Computed values

hybrid DFT (HSE06) predicts that Cs<sub>2</sub>BaCu<sub>3</sub>F<sub>12</sub> [C2/m] has a theoretical E<sub>g</sub> of 0.00 eV. DFT (r2SCAN) gives La<sub>4</sub>CoRh<sub>5</sub>Sn<sub>4</sub> [Pm] a theoretical E<sub>g</sub> of 0.00 eV. DFT (r2SCAN) predicts that a neutral missing O atom in dicalcium ruthenate [P2<sub>1</sub>/c] (lattice site 4e, (x, y, z) = (0.04, 0.7, 0.82), at the O-rich chemical potential) has a formation energy before relaxation of 4.55 eV and a change in total magnetization of 0.0 μB. DFT (r2SCAN) gives TaNiGe [F-43m] a density ρ of 11.18 g cm⁻³, a cohesive energy of 5.74 eV/atom and a N(E<sub>F</sub>) of 0.682 per eV per atom. DFT (r2SCAN) predicts that Mg<sub>5</sub>TaO<sub>6</sub> [C2/m] (remark: doubtful: a missing or small moment may come from starting with too little spin, or none; without LO-TO splitting) has an ω<sub>max</sub>(Γ) of 577 cm-1. r2SCAN with HSE06 band edges gives interstitial Li in TbPO4 [I41/amd] (in the growth that favours it most) (remark: further charges may be stable) a formation energy E<sub>f</sub> of the defect with charge +1 for a Fermi level at the top of the valence band of -3.28 eV. r2SCAN+rVV10 with HSE06 band edges gives antisite Se on the Hg sublattice in MgHgSe<sub>2</sub> [P3m1] (growth conditions most conducive to defect formation) (remark: further charges may be stable) a formation energy E<sub>f</sub> of the defect with charge +2 for a Fermi level at the top of the valence band of 0.78 eV, a formation energy E<sub>f</sub> of the defect with charge +1 for a Fermi level at the top of the valence band of 1.07 eV and a formation energy E<sub>f</sub> of the defect with charge 0 for a Fermi level at the top of the valence band of 1.55 eV. DFT (r2SCAN) gives AgV<sub>2</sub>O<sub>6</sub> [P-1] (temp. 600 K) a lattice component of thermal conductivity (κ<sub>l</sub>) of 3.0 W m⁻¹ K⁻¹, a k<sub>L</sub> (no isotope scattering) of 3.0 W m⁻¹ K⁻¹, a κ<sub>L</sub> at 100 nm grain size of 2.7 W m⁻¹ K⁻¹, a phonon thermal diffusivity of 0.92 mm²/s, a C<sub>V</sub> of 3.27 MJ/(m³ K) and an anharmonic linewidth/frequency (heat-capacity-weighted, %) of 5.2. optB88-vdW gives double perovskite NaLa<sub>2</sub>TaO<sub>6</sub> (ε = +3% along [100], all other strain components zero) a theoretical E<sub>g</sub> of 3.98 eV. DD-r2SCANH gives HfSnO4 [Cmmm] (-4.5% biaxial strain in the (001) plane) a theoretical E<sub>g</sub> of 5.41 eV. DFT (PBEsol) predicts that Ti<sub>2</sub>MoPd [Fm-3m] (remark: without LO-TO splitting) has an ω<sub>max</sub>(Γ) of 261 cm-1. DFT (r2SCAN) gives La<sub>12</sub>Al<sub>5</sub>Sn [Immm] a cell volume per atom of 32.9 Å³/atom. TASK predicts that Ba<sub>2</sub>CdSeO<sub>6</sub> [Fm-3m] has a median optical transition energy E<sub>med</sub> of 10.23 eV. DFT (r2SCAN) gives AmZn3P3 [Cmcm] a ΔH<sub>f</sub> of -0.64 eV/atom. DFT (r2SCAN) predicts that Hg<sub>3</sub>Ni<sub>4</sub>Si [P4/mmm] (at 9 GPa) has a cell volume per atom of 13.5 Å³/atom. r2SCAN+U predicts that Ba2UO4 [Pbam] has an electron effective mass of 0.70 m_0.